Calculated properties

With HSE06, we obtain for Ca5Ge2N6 (space group C2/m) a theoretical lowest direct bandgap of 3.56 eV and a theoretical SOC-corrected band gap of 3.42 eV.
Calculations on Ti10VSb5 (space group I422) with r2SCAN yield an average volume per atom of 18.2 Å³/atom.
With r2SCAN+D4, we obtain for Sb3Te2 (space group C2/m) an energy barrier for interlayer sliding of 2.99 meV/Å².
Calculations on a defect pair of Hf-site La and Hf-site Ta (LaHf–TaHf) in ordered Hf0.5Zr0.5O2 (space group Pc) (an ordered alloy) with HSE06 (remark: the host may rearrange around La_Hf–Ta_Hf(+2)) yield a total magnetic moment in charge state +2 of 2 μ_B.
With r2SCAN, we obtain for Li2EuGeS4 (space group I-42m) (at 300 K) a lattice contribution to the thermal conductivity parallel to a of 2.5 W m-1 K-1, a LTC along the b-axis of 2.5 W m-1 K-1 and a κL along c of 2.3 W m-1 K-1.
Calculations on CrWO4 (chromium tungsten oxide) (space group I41md) with HSE06 yield a maximum local moment m_max of 2.50 μ_B, a magnetisation μ0M of 0.73 T and an E(lowest non-FM order) − E(FM) of 8 meV per magnetic atom.
With HSE06, we obtain for PtSeS (space group P3m1) a theoretical lowest direct bandgap of 1.17 eV, a theoretical SOC-corrected band gap of 0.59 eV and a theoretical min. direct gap (incl. SOC) of 1.20 eV.
Calculations on Na2CdSnSe4 (sodium cadmium tin selenide) (space group I-4) with r2SCAN+rVV10 shifted to the HSE06 gap yield a static index of refraction (electronic only) of 2.27, a high-frequency dielectric constant ε∞ of 5.14, a refractive index n (λ = 589 nm) of 2.47, a long-wavelength birefringence of 0.081, an optical birefringence at 589 nm of 0.029 and a direct-transition absorption onset at α = 1 × 10⁴ cm⁻¹ of 2.35 eV.
Calculations on a sheet of NbF4 (niobium fluoride) (space group I4/mmm) (1 layer) with rVV10 yield a cleavage energy Ecl of 0.41 J/m2.
With LDA, we obtain for BaAgZn2Ga (space group Imm2) (at 2 GPa) a DOS within ~0.2 eV of EF of 0.505 states/eV per atom.
With r2SCAN, we obtain for Na4IrO5 (sodium iridium oxide) (space group P-1) a Weiss temperature of -130 K.
Calculations on Hf2ZrCo (space group P4/mmm) with r2SCAN yield a plasma frequency of 4.28 eV, a √⟨v_F²⟩ of 4.04 ×10⁵ m/s, a ρ0λ product of 11.4 ×10⁻¹⁶ Ω m², a lowest plasma frequency ωp of 3.84 eV, a Drude plasma energy (maximum over directions) of 4.49 eV and a best-axis ρλ of 10.6 ×10⁻¹⁶ Ω m².
With r2SCAN with HSE06 band edges, we obtain for an O monovacancy (VO) in La3NbO4Se2F2 (space group Pnma) (site 4c at 0.28 0.25 0.4) (remark: further charges may be stable; By its imaginary polar vibration the perfect crystal would distort at 0 K, and these numbers are for the undistorted form) an E_ZPL (hole capture, initial charge +1) of 1.47 eV, a lattice reorganization energy λ (h⁺ capture, initial q = +1) of 0.84 eV, an average phonon energy for hole capture in charge state +1 of 48 meV, a S (Huang–Rhys, lower bound) for h⁺ capture at q = +1 of 17.5, a classical barrier for nonradiative hole capture in charge state +1 of 0.12 eV and a luminescence band maximum for radiative capture of a hole by the defect with charge +1 of 0.63 eV.
Calculations on Nb2MnCo9 (space group P4/mmm) with r2SCAN+SOC yield a Nb orbital moment for magnetization along the c axis of -0.006 μ_B and a mL(Nb) with spins along the a direction of -0.006 μ_B.
Calculations on Sc4RhAl3 intermetallic (space group P4/mmm) with r2SCAN yield an average volume per atom of 18.5 Å³/atom.
With r2SCAN+rVV10, we obtain for Pb2US4I (space group C2/m) an energy above hull (E_hull) of 40 meV atom⁻¹, a cohesion energy of 4.29 eV atom⁻¹, a ρ of 6.69 g/cc and a SOC-corrected formation energy of -0.991 eV atom⁻¹.
Calculations on Zr2Co2Au intermetallic (space group P4/mbm) with r2SCAN yield a Co spin moment magnitude (with SOC) of 1.25 μ_B.
With r2SCAN, we obtain for Cu3Al3SiSe8 (space group P-4) a theoretical minimum direct energy gap of 1.768 eV.
With r2SCAN+rVV10, we obtain for Ba5Bi5O13 (barium bismuth oxide) (space group C2) a ρ of 7.88 g/cc, a decomposition energy ΔEd (compound minus competing phases) of 56 meV atom⁻¹ and a cohesion energy of 4.73 eV atom⁻¹.
With revTPSS, we obtain for Fe2MnNi intermetallic (space group Fm-3m) (remark: doubtful: it includes the strain energy of another functional's geometry) an E_form of 0.18 eV atom⁻¹.
Calculations on La4W3MoO14 (space group C2/m) with r2SCAN+U yield a ρ of 7.85 g/cc and a decomposition energy ΔEd (compound minus competing phases) of 36 meV atom⁻¹.
With r2SCAN+U, we obtain for Li3NiMn3O8 (lithium nickel manganese oxide) (space group P-1) a hole effective mass at 20° from the c* axis of 0.80 m_0, a hole eff. mass (7° from a) of 2.1 m_0 and a hole mass 11° off [01−1] of 4.8 m_0.
With HSE06, we obtain for Au2SiS3 (space group Cmc21) (on the lattice of Ag2SiS3) a theoretical band gap of 2.20 eV.
Calculations on a (100)-oriented surface of Sm(NH2SO3)3·H2O (space group P-1) (terminated by a half layer of O, with O beneath, from the bulk band edges) with HSE06 (remark: 4f levels left out) yield a surface IP of 8.81 eV.
With rVV10, we obtain for a sheet of TiP2S6 (space group R3) (1 layer) a conduction band minimum below the vacuum level of 5.15 eV.
With HSE06, we obtain for PbGdCuS3 (space group Cmcm) a theoretical band gap of 2.49 eV.
Calculations on holes in La3Ga5ZrO14 (lanthanum gallium zirconium oxide) (space group P321) with r2SCAN+SOC yield a maximum PF/τ at 300 K of 14 ×10¹⁰ W/(m K² s), a maximum PF/τ at 600 K of 15 ×10¹⁰ W/(m K² s) and a maximum PF/τ at 900 K of 14 ×10¹⁰ W/(m K² s).
With r2SCAN+rVV10, we obtain for vanadium-site W (W_V) (site 1 of 2) in CaZrV2O8 (calcium zirconium vanadium oxide) (space group I-4m2) (1 in 6) (remark: doubtful: it includes the strain energy of another functional's geometry) a substitutional energy of 2.45 eV.
Calculations on LiCa2NSe (space group P4/mmm) with r2SCAN yield a nearest-neighbour Li–N distance of 2.00 Å, a nearest-neighbour Ca–N distance of 2.40 Å and a nearest-neighbour Ca–Se distance of 3.13 Å.
Calculations on Sb on Se's site in In4Se3 (space group Pnnm) (site 4g at 0.35 0.1 0) with r2SCAN+rVV10 with HSE06 band edges yield a charge-state transition level (0/-) referenced to the VBM of 0.01 eV and a charge-state transition level (0/-) under the CBM of 0.59 eV.
Calculations on SrCaMg2Sn2 intermetallic (space group P3m1) with r2SCAN yield a plasma frequency of 1.14 eV, a √⟨v_F²⟩ of 4.28 ×10⁵ m/s, a ρ0λ product of 169 ×10⁻¹⁶ Ω m², a lowest plasma frequency ωp of 1.12 eV, a Drude plasma energy (maximum over directions) of 1.15 eV and a best-axis ρλ of 165 ×10⁻¹⁶ Ω m².
Calculations on electrons in YCuS2 (yttrium copper sulfide) (space group P212121) with HSE06+SOC yield a largest ratio of power factor to scattering time at 300 K with a thermopower of at least 100 μV/K in magnitude of 3.4 ×10¹⁰ W/(m K² s) and a largest ratio of power factor to scattering time at 600 K with a thermopower of at least 100 μV/K in magnitude of 23 ×10¹⁰ W/(m K² s).